| crystal | symmetry | case | method | remark | result |
|---|---|---|---|---|---|
| Sb4Te3 | R-3m, #166 | free holes | r2SCAN + SOC | The undoped crystal's own electrons and holes change the coefficient by 10 μV/K or more up to 10²⁰ per cm³ at 300 K, up to 10²⁰ at 600 K and up to 10²⁰ at 900 K, and the second set's often at heavier doping and lower temperature too. Those values, of which some even have their sign reversed, hang on the overlap, and on giving electrons and holes the same relaxation time. r2SCAN can close a real gap. HSE06 gives these bands no gap | Seebeck coefficient S at T = 600 K and doping concentration 1e+20 cm⁻³ 62 μV K⁻¹ |
| InAs3O9 | Cc | electrons | HSE06 + SOC | - | Seebeck coefficient S at T = 600 K and doping concentration 1e+18 cm⁻³ -485 μV K⁻¹; Seebeck coefficient S at T = 600 K and doping concentration 1e+19 cm⁻³ -290 μV K⁻¹; Seebeck coefficient S at T = 600 K and doping concentration 1e+20 cm⁻³ -118 μV K⁻¹ |
| AgGa3As2Se2 | P-4m2 | holes | r2SCAN + SOC | The undoped crystal's own electrons and holes change the coefficient by 10 μV/K or more up to 10¹⁸ per cm³ at 600 K and up to 10¹⁹ at 900 K, and the second set's often at heavier doping and lower temperature too. Those values, of which some even have their sign reversed, hang on the gap, and on giving electrons and holes the same relaxation time. r2SCAN usually makes a gap too narrow. HSE06 gives these bands a gap of 0.87 eV | Seebeck coefficient S at T = 600 K and doping concentration 1e+18 cm⁻³ 248 μV K⁻¹; Seebeck coefficient S at T = 600 K and doping concentration 1e+19 cm⁻³ 433 μV K⁻¹; Seebeck coefficient S at T = 600 K and doping concentration 1e+20 cm⁻³ 255 μV K⁻¹; Seebeck coefficient S at T = 600 K and doping concentration 1e+21 cm⁻³ 110 μV K⁻¹ |
| C6H4CuN5 | P-1, #2 | free holes | r2SCAN + SOC | The holes are so heavy that they may hop rather than move in bands, which the calculation assumes | Seebeck coefficient S at T = 600 K and doping concentration 1e+18 cm⁻³ 779 μV K⁻¹; Seebeck coefficient S at T = 600 K and doping concentration 1e+19 cm⁻³ 580 μV K⁻¹; Seebeck coefficient S at T = 600 K and doping concentration 1e+20 cm⁻³ 382 μV K⁻¹; Seebeck coefficient S at T = 600 K and doping concentration 1e+21 cm⁻³ 181 μV K⁻¹ |